{"formula": "tetragonal ordered Ge0.2Si0.8", "sg": "No. 119", "xc": "DFT (r2SCAN)", "minimum optical phonon frequency ω_min at the Γ point (imaginary modes negative) [1/cm]": 89.27}
{"formula": "Li2NaNbSe4", "sg": "I-42m", "xc": "DFT-PBEsol", "remark": "doubtful: the cells may differ in a second way, such as a distortion that only some of them made, so their differences needn't come from the stated change", "minimum optical phonon frequency ω_min at the Γ point (imaginary modes negative) [1/cm]": 61.89}
{"formula": "Ta3NbCN3", "sg": "Pm", "xc": "PET-OMAD-S (machine-learned potential)", "minimum optical phonon frequency ω_min at the Γ point (imaginary modes negative) [1/cm]": 140.6}
{"formula": "φ-AgIn2", "sg": "I4/mcm", "case": "-4.5% biaxial strain in the (110) plane, other dimensions held", "xc": "PET-OMAD-S (machine-learned potential)", "minimum optical phonon frequency ω_min at the Γ point (imaginary modes negative) [1/cm]": 46.76}
{"formula": "trigonal ordered In0.5Ga0.5Te", "sg": "No. 156", "xc": "r2SCAN+D3(BJ)", "minimum optical phonon frequency ω_min at the Γ point (imaginary modes negative) [1/cm]": 16.35}
{"formula": "rhombohedral titanium chromium carbide (TiCrC2)", "sg": "No. 160", "xc": "DFT-PBEsol", "minimum optical phonon frequency ω_min at the Γ point (imaginary modes negative) [1/cm]": 275.0}
{"formula": "Na2LiInBr2Cl4", "sg": "P1", "case": "+1.6% uniaxial strain along [100]", "xc": "DFT-PBEsol", "minimum optical phonon frequency ω_min at the Γ point (imaginary modes negative) [1/cm]": 51.07, "mean clamped-ion dielectric constant": 2.891, "polarization-averaged long-wavelength refractive index": 1.700}
{"formula": "hexagonal zinc carbide (Zn2C)", "sg": "No. 194", "case": "using the Al2C cell parameters", "xc": "DFT-PBEsol", "minimum optical phonon frequency ω_min at the Γ point (imaginary modes negative) [1/cm]": 21.39}
{"formula": "tetragonal scandium titanium sulfide (ScTiS)", "sg": "No. 129", "xc": "SevenNet-0 (machine-learned potential)", "minimum optical phonon frequency ω_min at the Γ point (imaginary modes negative) [1/cm]": 76.33}
{"formula": "orthorhombic Ta-Cu-Pt-Al compound Ta4CuPtAl4", "sg": "No. 38", "xc": "DFT-PBEsol", "minimum optical phonon frequency ω_min at the Γ point (imaginary modes negative) [1/cm]": 83.77}
{"formula": "In3Ga2AlAs6", "sg": "C222", "xc": "DFT (r2SCAN)", "minimum optical phonon frequency ω_min at the Γ point (imaginary modes negative) [1/cm]": 61.67, "orientation-averaged phonon thermal conductivity at room temperature [W/m-K]": 17.75, "isotopically pure lattice thermal conductivity κ_pure at room temperature, averaged over x, y and z [W/m-K]": 17.81}
{"formula": "triclinic Zn6S2TeSe3", "sg": "No. 1", "xc": "DFT-PBEsol", "minimum optical phonon frequency ω_min at the Γ point (imaginary modes negative) [1/cm]": 54.25, "mean clamped-ion dielectric constant": 7.330, "polarization-averaged long-wavelength refractive index": 2.707}
{"formula": "CdSiO3", "sg": "P21/c", "case": "-1% uniaxial strain along [010]", "lab value": "unstrained CdSiO3 (orthorhombic): refractive index 1.739 (at 589 nm, single value listed)", "xc": "DFT-PBEsol", "minimum optical phonon frequency ω_min at the Γ point (imaginary modes negative) [1/cm]": 39.41, "mean clamped-ion dielectric constant": 3.415, "polarization-averaged long-wavelength refractive index": 1.848}
{"formula": "Rb2CaThO4", "sg": "P2/m", "case": "+3.6% biaxial strain in the (010) plane, other dimensions held", "xc": "DFT (r2SCAN)", "minimum optical phonon frequency ω_min at the Γ point (imaginary modes negative) [1/cm]": 31.52, "mean clamped-ion dielectric constant": 3.275, "polarization-averaged long-wavelength refractive index": 1.810}
{"formula": "Li2TlAsI6", "sg": "R-3", "xc": "optB88-vdW", "minimum optical phonon frequency ω_min at the Γ point (imaginary modes negative) [1/cm]": 32.01}
{"formula": "cubic Ni-Al compound NiAl7", "sg": "No. 225", "xc": "DFT-PBEsol", "minimum optical phonon frequency ω_min at the Γ point (imaginary modes negative) [1/cm]": 86.51, "electron-phonon coupling constant λ": 0.504, "electronic MFP λ_e (T = 300 K) [nm]": 8.244}
{"formula": "monoclinic zirconium nickel silicide (Zr2NiSi)", "sg": "No. 11", "xc": "DFT (r2SCAN)", "minimum optical phonon frequency ω_min at the Γ point (imaginary modes negative) [1/cm]": 108.5}
{"formula": "ε-InAu3", "xc": "DFT-PBEsol", "minimum optical phonon frequency ω_min at the Γ point (imaginary modes negative) [1/cm]": 44.71}
{"formula": "tetragonal Mn-Nb-Rh compound MnNb2Rh3", "sg": "No. 123", "xc": "DFT-PBEsol", "remark": "not the ground state", "minimum optical phonon frequency ω_min at the Γ point (imaginary modes negative) [1/cm]": 91.06}
{"formula": "orthorhombic ordered In0.2Ga0.2Al0.6As", "sg": "No. 44", "xc": "DFT (r2SCAN)", "minimum optical phonon frequency ω_min at the Γ point (imaginary modes negative) [1/cm]": 54.46, "mean clamped-ion dielectric constant": 9.474, "polarization-averaged long-wavelength refractive index": 3.078}
{"formula": "D019 Co3W", "sg": "No. 194", "case": "biaxially strained by -2% in the (0001) plane", "xc": "DFT-PBEsol", "minimum optical phonon frequency ω_min at the Γ point (imaginary modes negative) [1/cm]": 114.1}
{"formula": "monoclinic ordered MnCd0.5Hg0.5S1.5Se0.5", "sg": "No. 6", "case": "using the Zn2CdHgS3Se cell parameters", "xc": "hybrid DFT (HSE06)", "minimum optical phonon frequency ω_min at the Γ point (imaginary modes negative) [1/cm]": 21.48}
{"formula": "tetragonal Mg-Co compound Mg5Co", "sg": "No. 123", "xc": "DFT (LDA)", "minimum optical phonon frequency ω_min at the Γ point (imaginary modes negative) [1/cm]": 89.71}
{"formula": "rhombohedral Sr-Pt-Al compound Sr2PtAl", "sg": "No. 160", "case": "-1% [11-20] uniaxial strain", "xc": "DFT-PBEsol", "minimum optical phonon frequency ω_min at the Γ point (imaginary modes negative) [1/cm]": 68.95}